{"formula": "FeCoPt", "sg": "Pnma", "xc": "vdW-DF-cx", "net magnetic moment μ [Bohr magnetons per atom]": 1.56}
{"formula": "Hf6TiN7", "sg": "R-3", "case": "neutral H interstitial, 28-atom cell", "xc": "HSE12s", "density of states within about 0.4 eV of the Fermi energy [states/eV per atom]": 0.269}
{"formula": "Ta3TiV2N6", "sg": "P-6", "xc": "DFT-PBEsol", "remark": "without LO-TO splitting", "maximum zone-center phonon frequency (no LO-TO splitting) [1/cm]": 710}
{"formula": "Mn2CN", "sg": "P-6m2", "case": "double counting: fixed, bands: pbesol, kelvin: 600", "xc": "PBEsol+DMFT at 600 K with a fixed double counting, paramagnetic", "DMFT gap in the paramagnetic phase [eV]": 0.0, "m*/m_band (DMFT)": 1.76, "DMFT electronic specific heat coefficient per formula unit [mJ/(mol K²)]": 12.4, "maximum persistent local magnetic moment along one axis in the paramagnetic state (DMFT) [μ_B]": 0.61, "maximum DMFT instantaneous local moment √⟨m_z²⟩ [μ_B]": 2.10}
{"formula": "amorphous Zr15.9Y7.6Hf7.3Si3.8O65.4", "xc": "r2SCAN with HSE06's shift", "remark": "a learned potential made the glass", "calculated optical band gap (Tauc) [eV]": 5.256, "refractive index at a wavelength of 633 nm": 2.062}
{"formula": "Ti4ZnBi2", "sg": "I4/mcm", "xc": "DFT-r2SCAN", "N(E_F) with SOC [per eV per atom]": 0.62}
{"formula": "ordered AlSb0.75As0.25", "sg": "P-43m", "case": "electron transport", "xc": "HSE06 + spin-orbit coupling", "largest ratio of power factor to scattering time at 300 K [×10¹⁰ W/(m K² s)]": 7.4, "largest ratio of power factor to scattering time at 600 K [×10¹⁰ W/(m K² s)]": 30, "largest ratio of power factor to scattering time at 900 K [×10¹⁰ W/(m K² s)]": 67}
{"formula": "La2Nb2N5", "sg": "C2/m", "xc": "DFT-r2SCAN", "resistivity–mean free path product along the worst axis [×10⁻¹⁶ Ω m²]": 64.9}